Calculated properties

We ran MACE-MPA-0 (machine-learned potential) on ordered Si$_{0.5}$Sn$_{0.5}$ [#166] (ε_[0001] = -1%, uniaxial) and found that its volume per atom is 27.0 Å³/atom.

We ran r²SCAN on NaTlCu$_{12}$Al$_{16}$Th$_{2}$O$_{48}$ [#196] and found that its volume per atom is 9.1 Å³/atom.

We ran r²SCAN on TiCoIrSi [#216] and found that its volume per atom is 13.1 Å³/atom.

When NaCuPdF$_{6}$ [#102] is calculated with r2SCAN+U, the volume per atom is 12.4 Å³/atom.

When SrGaTlS$_{4}$ [#125] is calculated with r2SCAN+D3(BJ)-ATM+SOC, the volume per atom is 24.5 Å³/atom.

We ran r²SCAN on Hf$_{4}$C$_{2}$AsTe [#187] and found that its volume per atom is 16.6 Å³/atom.

We ran optB86b-vdW on Ta$_{2}$Mo [#69] and found that its volume per atom is 17.1 Å³/atom.

When GaB [#147] is calculated with r²SCAN, the volume per atom is 12.4 Å³/atom.

We ran r2SCAN+U on BaFeNpO$_{5}$ [#15] and found that its volume per atom is 16.1 Å³/atom.

When La$_{2}$Ga$_{2}$IBr [#156] is calculated with r2SCAN+rVV10, the volume per atom is 30.7 Å³/atom.

We ran HSE on BeCdSn$_{2}$Sb$_{3}$As [#8] and found that its volume per atom is 29.5 Å³/atom.

When Sc$_{2}$TaN$_{3}$ [#194] is calculated with r²SCAN, the volume per atom is 10.9 Å³/atom.

When ScAsO4 [Cmmm] is calculated with PET-OMAD-S (machine-learned potential), the volume per atom is 10.7 Å³/atom.

When TiRh$_{2}$Al$_{3}$ [#123] (under biaxial strain of -0.75% in the (001) plane) is calculated with HSE, the volume per atom is 14.0 Å³/atom.

We ran r²SCAN on Al$_{3}$B$_{4}$N$_{7}$ [#160] (ε_[11$\bar{2}$0] = -1%, uniaxial) and found that its volume per atom is 7.8 Å³/atom.

We ran LDA on NaBC [P63/mmc] (+3% biaxial strain in the (0001) plane) and found that its volume per atom is 9.6 Å³/atom.